Q: What does PBEsol+SOC give for Au₂TiHf [C2/m] (remark: another spin order may be lower)?
A: The total spin moment is 1.41 μB per formula unit.

Q: What does DFT (r2SCAN) give for γ-zirconium monohydride?
A: The total magnetic moment is 0.00 μB/formula unit.

Task: estimate the LDA (VWN) result for TiCd₂Li₂ [P4/m] (remark: another spin order may be lower).
Answer: total spin moment 1.22 μB per formula unit

Task: estimate the DFT-PBEsol result for Mn2Fe2PdPt5Ni6 [Fmm2] (remark: another spin order may be lower).
Answer: magnetic moment per formula unit 18.84 μB

Q: What does DFT (LDA) give for NiPdFeMn [Pmm2] (remark: another spin order may be lower)?
A: The total magnetic moment is 5.21 μB/formula unit.

Task: estimate the DFT (r2SCAN) result for BaK₂O₂ [P-3m1].
Answer: magnetic moment per formula unit 0.00 μB

Task: estimate the hybrid DFT (HSE06) result for PtGdMgGe₂ [I-4m2] (remark: another spin order may be lower).
Answer: total magnetic moment 7.08 μB per formula unit

Task: estimate the BEEF-vdW result for NiCdC₂O₆ [R-3] (remark: another spin order may be lower).
Answer: total magnetic moment per formula unit 2.0 μB